Simulation summary

[DFT (PBE)] monoclinic Zn3Mg3SSe5 in Cm, no. 8: volume of the conventional unit cell (Z = 2) = 590.2 Å³
[DFT (PBE)] orthorhombic Ge3Si3N8 in Imm2, no. 44: volume of the conventional unit cell = 262.5 Å³, number of formula units Z = 2
[PET-MAD-S 1.6 (machine-learned potential)] monoclinic InAu in Pm, no. 6: volume of the conventional unit cell (Z = 5) = 219.4 Å³
[SCAN] orthorhombic bismuth tungsten oxide in Pca2_1, no. 29: volume of the conventional unit cell = 494.6 Å³, number of formula units Z = 4, volume per atom = 13.74 Å³
[PET-MAD-S 1.6 (machine-learned potential)] orthorhombic MgGePAs in I2_12_12_1, no. 24: volume of the conventional unit cell (16 atoms) = 375.1 Å³
[hybrid DFT (HSE06)] chalcopyrite zinc tin antimonide: volume of the conventional unit cell (16 atoms) = 507.5 Å³
[DFT (r2SCAN)] trigonal La7B in P-31m, no. 162: volume of the conventional unit cell = 2188 Å³, number of formula units Z = 8, volume per atom = 34.19 Å³
[PBE+D3(BJ)] rhombohedral Ga2In5SbAs6 in R3m, no. 160: volume of the conventional unit cell (hexagonal axes, Z = 3) = 1181 Å³, volume per atom = 28.12 Å³
[DFT (r2SCAN)] rock-salt europium monoselenide: volume of the conventional unit cell (8 atoms) = 229.5 Å³
[DFT (r2SCAN)] hexagonal Ga2TiZr6 in P-62m, no. 189: volume of the conventional unit cell (Z = 1) = 189.5 Å³
[PET-OMat-S (machine-learned potential)] orthorhombic InZr5 in Cmmm, no. 65: volume of the conventional unit cell = 274.2 Å³, number of formula units Z = 2
[DFT (r2SCAN)] Bi(OH)F2 in Cc: volume of the conventional unit cell (Z = 4) = 256.4 Å³
[DFT (r2SCAN)] tetragonal Co4La8Ba in I4/m, no. 87: volume of the conventional unit cell (26 atoms) = 829.4 Å³, volume per atom = 31.90 Å³
[DFT (r2SCAN)] Ag2CdGeS4 in Pmn21: volume of the conventional unit cell = 368.0 Å³, number of atoms in the cell = 16
[r²SCAN+rVV10] triclinic C12H11HgI2N3O2 in P-1, no. 2: volume of the conventional unit cell = 777.5 Å³, number of formula units Z = 2
[DFT (r2SCAN)] Zr9O10 in Cm: volume of the conventional unit cell = 474.6 Å³, number of formula units Z = 2, volume per atom = 12.49 Å³
[r²SCAN+U] SrGe2VO7 in C2: volume of the conventional unit cell (22 atoms) = 276.8 Å³
[optB88-vdW] orthorhombic SnCu2Ag in Amm2, no. 38: volume of the conventional unit cell (16 atoms) = 261.9 Å³
[DFT (r2SCAN)] orthorhombic Mo2Ti4Si5 in Ibam, no. 72: volume of the conventional unit cell (Z = 4) = 638.0 Å³
[SG4] tetragonal Tl2CuAgS4 in I-42m, no. 121: volume of the conventional unit cell (16 atoms) = 371.5 Å³
[DFT (r2SCAN)] monoclinic Mo5Ti3 in C2, no. 5: volume of the conventional unit cell = 251.6 Å³, number of atoms in the cell = 16
[r²SCAN+D3(BJ)-ATM] Nb6Mo5Ru in Immm: volume of the conventional unit cell = 393.3 Å³, number of formula units Z = 2
[SevenNet-l3i5 (machine-learned potential)] ilmenite FeTiO3 in R-3: volume of the conventional unit cell (hexagonal axes, Z = 6) = 327.5 Å³
[SevenNet-l3i5 (machine-learned potential)] monoclinic Cd2OS in Cm, no. 8: volume of the conventional unit cell = 336.9 Å³, number of atoms in the cell = 16